According to DFT-r2SCAN, Ag3F8 (P21/c) has an elastic stiffness constant C11 of 39.3 GPa, an elastic stiffness constant C12 of 16.8 GPa, an elastic stiffness constant C13 of 15.3 GPa, an elastic stiffness constant C22 of 53.5 GPa, an elastic stiffness constant C23 of 21.0 GPa and an elastic stiffness constant C33 of 72.5 GPa.

At the r²SCAN+U level, SrCuNi2F8 (Cmmm) shows an elastic stiffness constant C11 of 193 GPa, an elastic stiffness constant C12 of 17.0 GPa, an elastic stiffness constant C13 of 85.7 GPa, an elastic stiffness constant C22 of 140 GPa, an elastic stiffness constant C23 of 30.7 GPa and an elastic stiffness constant C33 of 173 GPa.

According to DFT-r2SCAN, Nb3GaSi (Cmmm, no. 65) has an elastic stiffness constant C11 of 351 GPa, an elastic stiffness constant C12 of 119 GPa, an elastic stiffness constant C13 of 129 GPa, an elastic stiffness constant C22 of 337 GPa, an elastic stiffness constant C23 of 117 GPa and an elastic stiffness constant C33 of 302 GPa.

At the DFT-r2SCAN level, Hf2TiNi3PdAs4 (Pm) shows an elastic stiffness constant C44 of 78.1 GPa, an elastic stiffness constant C55 of 68.0 GPa, an elastic stiffness constant C66 of 75.3 GPa, an elastic stiffness constant C15 of -3.5 GPa, an elastic stiffness constant C25 of 0.8 GPa and an elastic stiffness constant C35 of -13.0 GPa.

At the r²SCAN+rVV10 level, C28H38Cl2Cu2N2P2PtS2 (P-1, no. 2) shows an elastic stiffness constant C45 of 2.6 GPa, an elastic stiffness constant C46 of 2.2 GPa and an elastic stiffness constant C56 of 2.5 GPa.

At the r²SCAN+rVV10 level, Nb4SiTe4 (Pbam, no. 55) shows an elastic stiffness constant C11 of 34.9 GPa, an elastic stiffness constant C12 of 11.2 GPa, an elastic stiffness constant C13 of 11.4 GPa, an elastic stiffness constant C22 of 33.6 GPa, an elastic stiffness constant C23 of 6.0 GPa and an elastic stiffness constant C33 of 221 GPa.

According to r²SCAN+U, KMnF4·H2O (C2/c, no. 15) has an elastic stiffness constant C11 of 73.5 GPa, an elastic stiffness constant C12 of 24.6 GPa, an elastic stiffness constant C13 of 19.3 GPa, an elastic stiffness constant C22 of 39.9 GPa, an elastic stiffness constant C23 of 14.0 GPa and an elastic stiffness constant C33 of 43.3 GPa.

According to DFT-r2SCAN, ZrVW (Imma, no. 74) has an elastic stiffness constant C11 of 293 GPa, an elastic stiffness constant C12 of 131 GPa, an elastic stiffness constant C13 of 155 GPa, an elastic stiffness constant C22 of 223 GPa, an elastic stiffness constant C23 of 141 GPa and an elastic stiffness constant C33 of 232 GPa.

According to DFT-r2SCAN, V4ZnGaC2 (P-6m2, no. 187) has an elastic stiffness constant C11 of 354 GPa, an elastic stiffness constant C12 of 80.4 GPa, an elastic stiffness constant C13 of 110 GPa, an elastic stiffness constant C33 of 306 GPa and an elastic stiffness constant C44 of 122 GPa.

At the r²SCAN+U and HSE06 level, MnCr2GeSe6 (R3, no. 146) shows an elastic stiffness constant C15 of 2.4 GPa.

According to DFT-r2SCAN, Zr2Pt3CuSi4 (P-4m2) has an elastic stiffness constant C11 of 259 GPa, an elastic stiffness constant C12 of 136 GPa, an elastic stiffness constant C13 of 143 GPa, an elastic stiffness constant C33 of 319 GPa, an elastic stiffness constant C44 of 87.3 GPa and an elastic stiffness constant C66 of 86.7 GPa.

At the DFT-r2SCAN level, Bi2MgRhO6 (P21/c, no. 14) shows an elastic stiffness constant C44 of 79.1 GPa, an elastic stiffness constant C55 of 66.3 GPa, an elastic stiffness constant C66 of 60.7 GPa, an elastic stiffness constant C15 of -18.6 GPa, an elastic stiffness constant C25 of -14.3 GPa and an elastic stiffness constant C35 of -7.9 GPa.

According to r²SCAN+rVV10, SbAs2 (C2/m, no. 12) has an elastic stiffness constant C11 of 65.2 GPa, an elastic stiffness constant C12 of 48.1 GPa, an elastic stiffness constant C13 of 26.5 GPa, an elastic stiffness constant C22 of 115 GPa, an elastic stiffness constant C23 of 17.6 GPa and an elastic stiffness constant C33 of 75.3 GPa.

At the DFT-r2SCAN level, Pd6Si (Cmcm, no. 63) (remark: elastically unstable) shows an elastic stiffness constant C44 of 69.7 GPa, an elastic stiffness constant C55 of -16.1 GPa and an elastic stiffness constant C66 of 33.9 GPa.

According to DFT-r2SCAN, Sr2RhSbO6 (P21/c, no. 14) has an elastic stiffness constant C44 of 76.0 GPa, an elastic stiffness constant C55 of 71.6 GPa, an elastic stiffness constant C66 of 82.0 GPa, an elastic stiffness constant C15 of -3.2 GPa, an elastic stiffness constant C25 of -6.6 GPa and an elastic stiffness constant C35 of 11.1 GPa.

At the r²SCAN+rVV10 level, C4N5S3 (P-1, no. 2) shows an elastic stiffness constant C24 of -3.0 GPa, an elastic stiffness constant C25 of -4.2 GPa, an elastic stiffness constant C26 of 16.7 GPa, an elastic stiffness constant C34 of -3.1 GPa, an elastic stiffness constant C35 of 8.7 GPa and an elastic stiffness constant C36 of -4.2 GPa.

According to DFT-r2SCAN, Sc4Pd3Pt2 (C2/m, no. 12) has an elastic stiffness constant C46 of -6.1 GPa.

According to DFT-r2SCAN, Y5S4 (R-3m) has an elastic stiffness constant C11 of 133 GPa, an elastic stiffness constant C12 of 52.3 GPa, an elastic stiffness constant C13 of 65.3 GPa and an elastic stiffness constant C33 of 130 GPa.

At the DFT-r2SCAN level, CsZn4(BO3)(PO4)2 (P21/m, no. 11) shows an elastic stiffness constant C11 of 105 GPa, an elastic stiffness constant C12 of 44.0 GPa, an elastic stiffness constant C13 of 33.4 GPa, an elastic stiffness constant C22 of 96.9 GPa, an elastic stiffness constant C23 of 30.2 GPa and an elastic stiffness constant C33 of 76.6 GPa.

According to r²SCAN+U, MgV2O4 (P-1, no. 2) has an elastic stiffness constant C11 of 279 GPa, an elastic stiffness constant C12 of 91.0 GPa, an elastic stiffness constant C13 of 65.8 GPa, an elastic stiffness constant C22 of 327 GPa, an elastic stiffness constant C23 of 107 GPa and an elastic stiffness constant C33 of 237 GPa.

According to r²SCAN+rVV10, AgCuCdGeSe4 (I-4) has an elastic stiffness constant C11 of 79.1 GPa, an elastic stiffness constant C12 of 56.6 GPa, an elastic stiffness constant C13 of 53.8 GPa, an elastic stiffness constant C33 of 71.6 GPa, an elastic stiffness constant C44 of 25.2 GPa and an elastic stiffness constant C66 of 26.0 GPa.

According to r²SCAN+rVV10, La4As3Te (Pmmm, no. 47) has an elastic stiffness constant C44 of 27.3 GPa, an elastic stiffness constant C55 of 72.0 GPa and an elastic stiffness constant C66 of 27.2 GPa.

According to DFT-r2SCAN, Ag5Al6 (C2/m, no. 12) has an elastic stiffness constant C11 of 162 GPa, an elastic stiffness constant C12 of 66.5 GPa, an elastic stiffness constant C13 of 80.1 GPa, an elastic stiffness constant C22 of 164 GPa, an elastic stiffness constant C23 of 79.4 GPa and an elastic stiffness constant C33 of 140 GPa.

At the DFT-r2SCAN level, RhCu2Zn4 (Cmmm) shows an elastic stiffness constant C11 of 148 GPa, an elastic stiffness constant C12 of 121 GPa, an elastic stiffness constant C13 of 111 GPa, an elastic stiffness constant C22 of 212 GPa, an elastic stiffness constant C23 of 74.0 GPa and an elastic stiffness constant C33 of 177 GPa.